With r²SCAN+rVV10, we obtain for P63/mmc Re(0001) on Pm-3m MgAu(111) an ideal work of separation of 2.71 J m-2, a shortest film–substrate distance of 2.79 angstrom and a Φ(Re) − Φ(MgAu) of 0.87 eV.
Calculations on TbHg (100) on top of Nb<sub>5</sub>Si<sub>3</sub> (100) with r²SCAN+rVV10 yield an ideal work of separation of 3.07 J m-2, a shortest film–substrate distance of 2.73 angstrom and a Φ(TbHg) − Φ(Nb<sub>5</sub>Si<sub>3</sub>) of -0.97 eV.